compound, symmetry, system, theory, remark, result
La2Co3CuAs4, P-4m2, -, r2SCAN, -, shear modulus 67.0 GPa; Young's modulus 169 GPa; Poisson ratio 0.26; density 7.90 g/cm³; hydrostatic bulk modulus 115 GPa; universal anisotropy index 0.18
TiCu4In, F-43m, -, r2SCAN, -, bulk modulus 136 GPa
C5H3ClN2O2, "P1, no. 1", at 4 GPa, rVV10, -, lowest optical phonon at the zone centre (negative if imaginary) 82.04 cm⁻¹
MgS, F-43m, "Mg vacancy, in the growth that favours it most", r2SCAN with HSE06 band edges, -, formation energy with Fermi level in mid gap 2.08 eV
stannite Ag2CdSnS4, -, -, r2SCAN+rVV10 and r2SCAN, -, electron Frohlich coupling 0.313; electron polaron binding 10 meV; electron polaron mass 0.13 m_e; hole Frohlich coupling 0.727; hole polaron binding 23 meV; hole polaron mass 0.88 m_e
amorphous HfAl2O5, -, Be on Al's site, HSE06, this method failed its lab check; a learned potential made the glass, standard deviation over sites of the transition level above valence band (0/-1) 0.31 eV
Sr3Pt8Bi, "R3m, no. 160", -, r2SCAN, -, plasma frequency 3.20 eV; rms Fermi velocity 3.88 ×10⁵ m/s; resistivity times mean free path 19.8 ×10⁻¹⁶ Ω m²; lowest plasma frequency 2.79 eV; highest plasma frequency 3.39 eV; resistivity times mean free path along best axis 18.3 ×10⁻¹⁶ Ω m²
R-3m YOF(0001) on Pm-3m Na3OCl(100), -, -, r2SCAN+rVV10, -, work of separation 0.58 J/m²; shortest distance across 2.19 Å; interface dipole 1.08 eV
Ti3Fe4P4, "Immm, no. 71", -, r2SCAN, -, energy of formation -0.82 eV/atom
KNaLaNbO5, "P4/nmm, no. 129", "(100) slab, 11.5 Å slab", r2SCAN, -, surface electron affinity 1.02 eV
BaSrAg2Te2F2, "P4mm, no. 99", "I_Te defect, site at 0 0 0.81, multiplicity 1, Wyckoff letter a", r2SCAN with HSE06 band edges, further charges may be stable, transition level above valence band (+1/-1) 2.01 eV; transition level below conduction band (+1/-1) 0.27 eV
"GaAs0.375Sb0.625/GaAs0.625Sb0.375, strained to InP (001)", -, -, HSE06 with spin–orbit coupling, -, electron barrier from the first layer into the second -0.162 eV; hole barrier from the first layer into the second 0.151 eV; theoretical first layer's gap 0.648 eV; theoretical second layer's gap 0.637 eV